compound	symmetry	functional	remark	result
SrN6	P21/m	PBEsol+D3	-	conventional cell volume 196.6 Å³; number of atoms in the cell 14
skutterudite Co2Ge3Te3	-	DFT-r2SCAN	-	conventional cell volume (hexagonal axes, 96 atoms) 1988 Å³
Rb2CaZn2S4	C2/m	DFT-r2SCAN	-	conventional cell volume (Z = 2) 451.8 Å³
Pt3Sn	Fm-3m	DFT-r2SCAN	-	conventional cell volume (16 atoms) 265.6 Å³; volume per atom 16.60 Å³
CdHg2Zn2Se5	Imm2	DFT (LDA)	-	conventional cell volume 507.2 Å³; number of formula units Z 2; volume per atom 25.36 Å³
RuVO4	Cmmm	DFT-r2SCAN	-	conventional cell volume 121.6 Å³; number of formula units Z 2
MnPt4CoNi3	Imm2	DFT-PBEsol	-	conventional cell volume 231.8 Å³; number of atoms in the cell 18
Cu2GaBTe4	I-4	rev-vdW-DF2	-	conventional cell volume (Z = 2) 406.5 Å³; volume per atom 25.40 Å³
NbPt2	Fd-3m	SG4	-	conventional cell volume (Z = 8) 388.4 Å³
NbCu	P63/mmc	DFT-PBE	-	conventional cell volume (4 atoms) 66.55 Å³; volume per atom 16.64 Å³
La2YO2	I4/mmm	DFT-r2SCAN	-	conventional cell volume (Z = 2) 294.6 Å³
Mg2HfSnO6	I4/m	MACE-MPA-0 (machine-learned potential)	-	conventional cell volume (20 atoms) 246.5 Å³
anatase-type IrO2	-	SevenNet-l3i5 (machine-learned potential)	-	conventional cell volume (Z = 4) 151.1 Å³
InGa3Al2Sb6	P3m1	DFT (LDA)	-	conventional cell volume (12 atoms) 347.6 Å³
Ba2Li3Ge	R-3m	DFT-HSE06	doubtful: it relaxed to a cell whose proportions differ from the given one's by over 8%	conventional cell volume (hexagonal axes) 537.9 Å³; number of atoms in the cell 18; volume per atom 29.88 Å³
NaZn2GaO4	I-42m	DFT-r2SCAN	-	conventional cell volume 195.6 Å³; number of atoms in the cell 16
Fe2Ni3Pd	P4/mmm	DFT-r2SCAN	-	conventional cell volume (Z = 1) 70.63 Å³; volume per atom 11.77 Å³
CdAl2SeTe3	P1	DFT-r2SCAN	-	conventional cell volume 219.3 Å³; number of atoms in the cell 7; volume per atom 31.33 Å³
InAlSb2	P3m1	r2SCAN+D4	-	conventional cell volume 127.7 Å³; number of atoms in the cell 4
Ru8PdZn7Sb8	Fm-3m	r2SCAN+rVV10	-	conventional cell volume 1695 Å³; number of formula units Z 4
luzonite Ga3AlAs4	-	GFN1-xTB (tight binding)	-	conventional cell volume 187.2 Å³; number of formula units Z 1
CsRb3N6I2	P4	DFT-HSE06	-	conventional cell volume 341.0 Å³; number of formula units Z 1
Mg2Cu2Be15	R-3m	DFT-r2SCAN	-	conventional cell volume (hexagonal axes) 550.6 Å³; number of formula units Z 3; volume per atom 9.660 Å³
Rb2LiRhF6	Fm-3m	PET-OMat-S+D3(BJ) (machine-learned potential)	-	conventional cell volume (Z = 4) 563.4 Å³
Pb3Mg2Nb4O18	P21	DFT-r2SCAN	-	conventional cell volume 665.3 Å³; number of atoms in the cell 54; volume per atom 12.32 Å³
Tl2Ge2O7	C2/m	DFT-r2SCAN	-	conventional cell volume 304.3 Å³; number of formula units Z 2
C13H5F5O2	P21	r2SCAN+rVV10	-	conventional cell volume (50 atoms) 522.5 Å³
FeCoPtNi	Pmmm	PET-OMat-S (machine-learned potential)	-	conventional cell volume (Z = 1) 49.57 Å³
LaAl	Cmcm	DFT-r2SCAN	-	conventional cell volume 239.4 Å³; number of formula units Z 4
GaScAl2N4	Cm	PET-OMAD-S (machine-learned potential)	-	conventional cell volume 149.3 Å³; number of atoms in the cell 16
GaO(OH)	R3m	DFT-PBEsol	-	conventional cell volume (hexagonal axes) 104.5 Å³; number of atoms in the cell 12; volume per atom 8.710 Å³
In2Al2NP3	Amm2	HISS	-	conventional cell volume (Z = 2) 314.3 Å³